DFT results

1. PdPt2F9 in C2: r2SCAN and PBEsol+U static permittivity 19.0
2. ordered BeCdSe1.5S0.5 in Cm: DFT-PBEsol static permittivity 10.0
3. RbMgTlF4 in I4mm: DFT (r2SCAN) static permittivity 13.6
4. ordered Sr0.5Ca0.5SO4 in R-3: DFT-PBEsol static permittivity 10.7
5. CaHOI in P63mc, pressure: 1.5 GPa: DFT-PBEsol static permittivity 8.1
6. Ag2CdGeS4 in Pna21: DFT (r2SCAN) static permittivity 9.2
7. Ba2ZrPbO6 in Fm-3m, +1% [111] uniaxial strain: DFT (r2SCAN) static permittivity 38.4
8. KMgP3O9 in P-6c2: DFT (r2SCAN) static permittivity 5.2
9. CaMnF5 in C2/c: r2SCAN+U and HSE06 static permittivity 5.8
10. Rb2ThPbSeS3 in Pm, on the lattice of K2ThPbSeS3: DFT-PBEsol static permittivity 15.5
11. HfSiSe4 in I41/amd: DFT (r2SCAN) static permittivity 16.7
12. BeZnSe2 in Pna21, pressure: 6 GPa: DFT-PBEsol static permittivity 8.5
13. diamond-cubic Ge in Fd-3m: HSEsol static permittivity 15.4; vs experiment: static permittivity = 16.3 (single crystal, 293 K, at 1 kHz)
14. ordered Mg0.25Hg0.25Cd0.5Se in I-42m: r2SCAN and r2SCAN+rVV10 static permittivity 11.1
15. alpha-SrGe(PO4)2: DFT (r2SCAN) static permittivity 8.1
16. ordered BaZr0.5Ti0.5N2 in I-4, in the Ba2HfZrN4 lattice: DFT (r2SCAN) static permittivity 24.4
17. Ag3TaS4 in P-43m: r2SCAN and r2SCAN+rVV10 static permittivity 4.9
18. ordered Sr0.5Ca0.5AlSiO4F in C2, -1.5% (010) biaxial strain: DFT (r2SCAN) static permittivity 8.8